Calculations on cubic boron phosphide with r2SCAN+D4 yield a conventional cell volume of 92.10 Å³ and a number of formula units Z of 4.
With WC, we obtain for cuprous oxide (Cu$_2$O) in No. 224 a cell volume V (Z = 2) of 76.66 Å³.
Calculations on Sr2SiO4 in P21/m with r2SCAN yield a volume of the conventional unit cell of 207.2 Å³ and a number of atoms in the cell of 14.
Calculations on SrCaGe in No. 62 with HSE06 yield a volume of the unit cell (Z = 4) of 370.8 Å³.